Simulation summary

* Nb2CaO6 (Pbcn): r2SCAN0 unit cell volume 445.3 Å³, number of atoms in the cell 36, volume per atom 12.37 Å³
* Y2ZnO4 (Fd-3m): PBEsol unit cell volume 784.1 Å³, number of atoms in the cell 56
* WSnK2O6 (Fm-3m): r2SCAN unit cell volume 505.2 Å³, number of formula units Z 4, volume per atom 12.63 Å³
* Au4GeBi2 (P21/m): r2SCAN unit cell volume (14 atoms) 321.4 Å³